First-principles data

With r²SCAN, we obtain for MnMoP (space group Pnma) a rigidity modulus of 107 GPa and a tensile modulus of 272 GPa. Calculations on CoRb₂Cl₂F₄ (space group I4/mmm) with r2SCAN+U yield a theoretical density of 3.56 g/cm3 and a formation energy ΔE_cp relative to the most competing phases of 112 meV/atom. With MACE-MPA-0 (machine-learned potential), we obtain for W₂FeMnSi₄ (space group Pmc2₁) (2 + 2 superlattice) a bulk modulus B of 155 GPa. With GFN1-xTB (tight binding), we obtain for InGaN2 (space group P3m1) (+2% biaxial strain in the (0001) plane, other dimensions held) a frequency of the lowest Γ-point optical mode (negative values denote imaginary frequencies) of 79.78 cm-1. With r²SCAN, we obtain for rubidium tribromide (space group Pnnm) a theoretical density of 3.50 g/cm3, a formation energy ΔE_cp relative to the most competing phases of 11 meV/atom and a cohesive energy of 2.24 eV/atom. Calculations on WHfN (space group P3m1) with GGA-PBEsol yield a frequency of the lowest Γ-point optical mode (negative values denote imaginary frequencies) of 115.1 cm-1. Calculations on 3R-CuLaO₂ (at 8 GPa) with r²SCAN yield a ΔV/V of -6.269 %. Calculations on W₃Nb (space group Pm3̄m) (on the lattice of NbIr3) with GGA-PBEsol yield a DOS within ~0.2 eV of E_F of 1.234 states/eV per atom, an average electron speed at the Fermi level of 4.187 10⁵ m/s, a stiffness matrix element C12 of 595.8 GPa, a stiffness matrix element C44 of -212.8 GPa, a Drude plasma energy ħω_p averaged over directions of 8.431 eV and a product of resistivity and electron mean free path, averaged over directions of 4.029 10⁻¹⁶ Ω m². With r²SCAN, we obtain for ScNiSn (space group P63mc) a net magnetization of 0.00 μB per atom. As measured, unstrained BaF2 (Fm-3m) has a band gap of 10.6 eV. With B3LYP, we obtain for cubic barium fluoride (space group Fm3̄m) (+2.4% uniaxial strain along [001], other dimensions held) a calculated bandgap of 8.96 eV. Calculations on CrB-type niobium monoboride with GGA-PBE yield a frequency of the lowest Γ-point optical mode (negative values denote imaginary frequencies) of 220.0 cm-1. Calculations on ScCoSrO₅ (space group C2/c) with r2SCAN+U yield a calculated bandgap of 0.06 eV.